r2SCAN gives monoclinic AuInPd₄ (C2/m) (at 9 GPa) a volume of 15 Å³ per atom.